Calculated properties

We ran r2SCAN shifted to the HSE06 gap on monoclinic RbZn(HSeO3)2Cl [P2/c] and found that its threshold energy for direct absorption of 1 per micrometer is 6.19 eV, its theoretical onset energy in excess of the band gap Eg is 0.28 eV, its threshold energy for direct absorption of 10 per micrometer is 6.51 eV, its absorption coefficient at 589 nm from direct transitions is 0.00 per μm and its ideal solar cell efficiency η (thickness L = 0.5 μm, direct absorption) is 0.0 %. When monoclinic Cs3PrAc2Se6 [C2/m] is calculated with r2SCAN+rVV10 shifted to the HSE06 gap (remark: 4f levels left out), the threshold energy for direct absorption of 1 per micrometer is 3.24 eV, the theoretical onset energy in excess of the band gap Eg is 0.26 eV, the threshold energy for direct absorption of 10 per micrometer is 3.42 eV, the absorption coefficient at 589 nm from direct transitions is 0.00 per μm and the ideal solar cell efficiency η (thickness L = 0.5 μm, direct absorption) is 2.4 %. We ran r2SCAN shifted to the HSE06 gap on Ba2ZnV2O8 [P21/c] and found that its threshold energy for direct absorption of 1 per micrometer is 5.19 eV, its theoretical onset energy in excess of the band gap Eg is 0.04 eV, its threshold energy for direct absorption of 10 per micrometer is 5.40 eV, its absorption coefficient at 589 nm from direct transitions is 0.00 per μm and its ideal solar cell efficiency η (thickness L = 0.5 μm, direct absorption) is 0.0 %. We ran r2SCAN shifted to the HSE06 gap on Mg2Ti3O8 [P63mc] and found that its threshold energy for direct absorption of 1 per micrometer is 4.51 eV, its theoretical onset energy in excess of the band gap Eg is 0.12 eV, its threshold energy for direct absorption of 10 per micrometer is 4.64 eV, its absorption coefficient at 589 nm from direct transitions is 0.00 per μm and its ideal solar cell efficiency η (thickness L = 0.5 μm, direct absorption) is 0.0 %. When Cs2RaAm2O7 [I4/mmm] is calculated with r2SCAN shifted to the HSE06 gap, the threshold energy for direct absorption of 1 per micrometer is 2.80 eV, the theoretical onset energy in excess of the band gap Eg is 0.04 eV, the threshold energy for direct absorption of 10 per micrometer is 3.78 eV, the absorption coefficient at 589 nm from direct transitions is 0.00 per μm and the ideal solar cell efficiency η (thickness L = 0.5 μm, direct absorption) is 6.6 %. When monoclinic EuAl2Br8 [P2/c] is calculated with r2SCAN+rVV10 shifted to the HSE06 gap, the threshold energy for direct absorption of 1 per micrometer is 3.99 eV, the theoretical onset energy in excess of the band gap Eg is 0.34 eV, the threshold energy for direct absorption of 10 per micrometer is 7.55 eV, the absorption coefficient at 589 nm from direct transitions is 0.00 per μm and the ideal solar cell efficiency η (thickness L = 0.5 μm, direct absorption) is 0.2 %. We ran r2SCAN+U shifted to the HSE06 gap on monoclinic MgCoMn3O8 [C2/m] and found that its threshold energy for direct absorption of 1 per micrometer is 3.43 eV, its theoretical onset energy in excess of the band gap Eg is 0.62 eV, its threshold energy for direct absorption of 10 per micrometer is 4.18 eV, its absorption coefficient at 589 nm from direct transitions is 0.00 per μm and its ideal solar cell efficiency η (thickness L = 0.5 μm, direct absorption) is 1.3 %. When monoclinic C2H4LiN5O6 [C2/c] is calculated with r2SCAN+rVV10 shifted to the HSE06 gap, the threshold energy for direct absorption of 1 per micrometer is 4.14 eV, the theoretical onset energy in excess of the band gap Eg is 0.05 eV, the threshold energy for direct absorption of 10 per micrometer is 4.16 eV, the absorption coefficient at 589 nm from direct transitions is 0.00 per μm and the ideal solar cell efficiency η (thickness L = 0.5 μm, direct absorption) is 0.0 %. We ran r2SCAN+rVV10 shifted to the HSE06 gap on triclinic Br3Cl [P-1] and found that its threshold energy for direct absorption of 1 per micrometer is 3.22 eV, its theoretical onset energy in excess of the band gap Eg is 0.28 eV, its threshold energy for direct absorption of 10 per micrometer is 3.49 eV, its absorption coefficient at 589 nm from direct transitions is 0.00 per μm and its ideal solar cell efficiency η (thickness L = 0.5 μm, direct absorption) is 2.6 %. When tetragonal RbKLi2S2 [P4mm] is calculated with r2SCAN shifted to the HSE06 gap, the threshold energy for direct absorption of 1 per micrometer is 4.00 eV, the theoretical onset energy in excess of the band gap Eg is 0.09 eV, the threshold energy for direct absorption of 10 per micrometer is 4.62 eV, the absorption coefficient at 589 nm from direct transitions is 0.00 per μm and the ideal solar cell efficiency η (thickness L = 0.5 μm, direct absorption) is 0.0 %. We ran r2SCAN shifted to the HSE06 gap on monoclinic Sr4Ta2O9 [P2_1/c] and found that its threshold energy for direct absorption of 1 per micrometer is 5.55 eV, its theoretical onset energy in excess of the band gap Eg is 0.25 eV, its threshold energy for direct absorption of 10 per micrometer is 5.80 eV, its absorption coefficient at 589 nm from direct transitions is 0.00 per μm and its ideal solar cell efficiency η (thickness L = 0.5 μm, direct absorption) is 0.0 %. When orthorhombic Tl3Ca2Cl7 [Cmmm] is calculated with r2SCAN shifted to the HSE06 gap with spin–orbit coupling, the threshold energy for direct absorption of 1 per micrometer is 4.13 eV, the theoretical onset energy in excess of the band gap Eg is 0.21 eV, the threshold energy for direct absorption of 10 per micrometer is 4.76 eV, the absorption coefficient at 589 nm from direct transitions is 0.00 per μm and the ideal solar cell efficiency η (thickness L = 0.5 μm, direct absorption) is 0.0 %. When monoclinic YbMnF7 [P2_1] is calculated with r2SCAN+U shifted to the HSE06 gap, the threshold energy for direct absorption of 1 per micrometer is 4.76 eV, the theoretical onset energy in excess of the band gap Eg is 0.05 eV, the threshold energy for direct absorption of 10 per micrometer is 6.16 eV, the absorption coefficient at 589 nm from direct transitions is 0.00 per μm and the ideal solar cell efficiency η (thickness L = 0.5 μm, direct absorption) is 0.0 %. When RbTlBe2F6 [Imma] is calculated with r2SCAN shifted to the HSE06 gap, the threshold energy for direct absorption of 1 per micrometer is 5.45 eV, the theoretical onset energy in excess of the band gap Eg is 0.00 eV, the threshold energy for direct absorption of 10 per micrometer is 5.56 eV, the absorption coefficient at 589 nm from direct transitions is 0.00 per μm and the ideal solar cell efficiency η (thickness L = 0.5 μm, direct absorption) is 0.0 %. When tetragonal Be2Am2GeO7 [P-42_1m] is calculated with r2SCAN shifted to the HSE06 gap, the threshold energy for direct absorption of 1 per micrometer is 3.18 eV, the theoretical onset energy in excess of the band gap Eg is 0.02 eV, the threshold energy for direct absorption of 10 per micrometer is 3.24 eV, the absorption coefficient at 589 nm from direct transitions is 0.00 per μm and the ideal solar cell efficiency η (thickness L = 0.5 μm, direct absorption) is 3.0 %. When tetragonal CaMg14VO16 [P4/mmm] is calculated with r2SCAN+U shifted to the HSE06 gap, the threshold energy for direct absorption of 1 per micrometer is 5.08 eV, the theoretical onset energy in excess of the band gap Eg is 2.01 eV, the threshold energy for direct absorption of 10 per micrometer is 5.14 eV, the absorption coefficient at 589 nm from direct transitions is 0.00 per μm and the ideal solar cell efficiency η (thickness L = 0.5 μm, direct absorption) is 0.1 %. When monoclinic NaAg2GaF6 [P2_1/c] is calculated with r2SCAN shifted to the HSE06 gap, the threshold energy for direct absorption of 1 per micrometer is 4.81 eV, the theoretical onset energy in excess of the band gap Eg is 0.70 eV, the threshold energy for direct absorption of 10 per micrometer is 7.13 eV, the absorption coefficient at 589 nm from direct transitions is 0.00 per μm and the ideal solar cell efficiency η (thickness L = 0.5 μm, direct absorption) is 0.0 %. We ran r2SCAN shifted to the HSE06 gap on orthorhombic CsUTaO6 [Imma] and found that its threshold energy for direct absorption of 1 per micrometer is 4.17 eV, its theoretical onset energy in excess of the band gap Eg is 0.59 eV, its threshold energy for direct absorption of 10 per micrometer is 4.42 eV, its absorption coefficient at 589 nm from direct transitions is 0.00 per μm and its ideal solar cell efficiency η (thickness L = 0.5 μm, direct absorption) is 0.0 %. We ran r2SCAN shifted to the HSE06 gap on NaBa3SbO6 [R-3c] and found that its threshold energy for direct absorption of 1 per micrometer is 5.07 eV, its theoretical onset energy in excess of the band gap Eg is 0.38 eV, its threshold energy for direct absorption of 10 per micrometer is 5.64 eV, its absorption coefficient at 589 nm from direct transitions is 0.00 per μm and its ideal solar cell efficiency η (thickness L = 0.5 μm, direct absorption) is 0.0 %. When monoclinic Cs2RbGaO3 [C2/m] is calculated with r2SCAN shifted to the HSE06 gap, the threshold energy for direct absorption of 1 per micrometer is 4.48 eV, the theoretical onset energy in excess of the band gap Eg is 0.32 eV, the threshold energy for direct absorption of 10 per micrometer is 5.10 eV, the absorption coefficient at 589 nm from direct transitions is 0.00 per μm and the ideal solar cell efficiency η (thickness L = 0.5 μm, direct absorption) is 0.0 %. When rhombohedral Ba2SrCo2O6 [R-3m] is calculated with r2SCAN+U shifted to the HSE06 gap, the threshold energy for direct absorption of 1 per micrometer is 3.67 eV, the theoretical onset energy in excess of the band gap Eg is 0.07 eV, the threshold energy for direct absorption of 10 per micrometer is 4.04 eV, the absorption coefficient at 589 nm from direct transitions is 0.00 per μm and the ideal solar cell efficiency η (thickness L = 0.5 μm, direct absorption) is 0.6 %. When hexagonal Ca5Pb9MnSi9O33 [P-6] is calculated with r2SCAN+U shifted to the HSE06 gap, the threshold energy for direct absorption of 1 per micrometer is 4.40 eV, the theoretical onset energy in excess of the band gap Eg is 0.89 eV, the threshold energy for direct absorption of 10 per micrometer is 5.09 eV, the absorption coefficient at 589 nm from direct transitions is 0.00 per μm and the ideal solar cell efficiency η (thickness L = 0.5 μm, direct absorption) is 0.0 %. When Cs3Pr(PO4)2 [P-3m1] is calculated with r2SCAN shifted to the HSE06 gap (remark: 4f levels left out), the threshold energy for direct absorption of 1 per micrometer is 6.41 eV, the theoretical onset energy in excess of the band gap Eg is 0.11 eV, the threshold energy for direct absorption of 10 per micrometer is 6.89 eV, the absorption coefficient at 589 nm from direct transitions is 0.00 per μm and the ideal solar cell efficiency η (thickness L = 0.5 μm, direct absorption) is 0.0 %. When monoclinic CdIn2I2Cl2 [C2/m] is calculated with r2SCAN+rVV10 shifted to the HSE06 gap, the threshold energy for direct absorption of 1 per micrometer is 2.90 eV, the theoretical onset energy in excess of the band gap Eg is 0.15 eV, the threshold energy for direct absorption of 10 per micrometer is 3.37 eV, the absorption coefficient at 589 nm from direct transitions is 0.00 per μm and the ideal solar cell efficiency η (thickness L = 0.5 μm, direct absorption) is 5.9 %. We ran r2SCAN+rVV10 shifted to the HSE06 gap on Tl2AgI3 [R-3] and found that its threshold energy for direct absorption of 1 per micrometer is 3.46 eV, its theoretical onset energy in excess of the band gap Eg is 0.38 eV, its threshold energy for direct absorption of 10 per micrometer is 3.60 eV, its absorption coefficient at 589 nm from direct transitions is 0.00 per μm and its ideal solar cell efficiency η (thickness L = 0.5 μm, direct absorption) is 1.3 %. We ran r2SCAN shifted to the HSE06 gap on monoclinic Li2B2S7 [C2/c] and found that its threshold energy for direct absorption of 1 per micrometer is 3.45 eV, its theoretical onset energy in excess of the band gap Eg is 0.22 eV, its threshold energy for direct absorption of 10 per micrometer is 3.93 eV, its absorption coefficient at 589 nm from direct transitions is 0.00 per μm and its ideal solar cell efficiency η (thickness L = 0.5 μm, direct absorption) is 1.4 %. We ran r2SCAN shifted to the HSE06 gap with spin–orbit coupling on monoclinic CsPb(BF4)3 [Cm] and found that its threshold energy for direct absorption of 1 per micrometer is 7.23 eV, its theoretical onset energy in excess of the band gap Eg is 0.00 eV, its threshold energy for direct absorption of 10 per micrometer is 7.23 eV, its absorption coefficient at 589 nm from direct transitions is 0.00 per μm and its ideal solar cell efficiency η (thickness L = 0.5 μm, direct absorption) is 0.0 %. When orthorhombic Ba3SiS5 [Pnma] is calculated with r2SCAN+rVV10 shifted to the HSE06 gap, the threshold energy for direct absorption of 1 per micrometer is 4.02 eV, the theoretical onset energy in excess of the band gap Eg is 0.20 eV, the threshold energy for direct absorption of 10 per micrometer is 4.34 eV, the absorption coefficient at 589 nm from direct transitions is 0.00 per μm and the ideal solar cell efficiency η (thickness L = 0.5 μm, direct absorption) is 0.1 %. We ran r2SCAN+rVV10 shifted to the HSE06 gap on tetragonal PaBr4F [I4/m] and found that its threshold energy for direct absorption of 1 per micrometer is 3.36 eV, its theoretical onset energy in excess of the band gap Eg is 0.17 eV, its threshold energy for direct absorption of 10 per micrometer is 3.55 eV, its absorption coefficient at 589 nm from direct transitions is 0.00 per μm and its ideal solar cell efficiency η (thickness L = 0.5 μm, direct absorption) is 1.7 %. When monoclinic glycine silver nitrate [P2_1] is calculated with r2SCAN+rVV10 shifted to the HSE06 gap, the threshold energy for direct absorption of 1 per micrometer is 4.53 eV, the theoretical onset energy in excess of the band gap Eg is 0.39 eV, the threshold energy for direct absorption of 10 per micrometer is 5.40 eV, the absorption coefficient at 589 nm from direct transitions is 0.00 per μm and the ideal solar cell efficiency η (thickness L = 0.5 μm, direct absorption) is 0.0 %. When Bi7Ti4TaO21 [C2] is calculated with r2SCAN shifted to the HSE06 gap, the threshold energy for direct absorption of 1 per micrometer is 4.21 eV, the theoretical onset energy in excess of the band gap Eg is 0.33 eV, the threshold energy for direct absorption of 10 per micrometer is 4.66 eV, the absorption coefficient at 589 nm from direct transitions is 0.00 per μm and the ideal solar cell efficiency η (thickness L = 0.5 μm, direct absorption) is 0.0 %. We ran r2SCAN shifted to the HSE06 gap on monoclinic RuS3O9 [Cc] and found that its threshold energy for direct absorption of 1 per micrometer is 2.88 eV, its theoretical onset energy in excess of the band gap Eg is 0.10 eV, its threshold energy for direct absorption of 10 per micrometer is 3.13 eV, its absorption coefficient at 589 nm from direct transitions is 0.00 per μm and its ideal solar cell efficiency η (thickness L = 0.5 μm, direct absorption) is 5.7 %.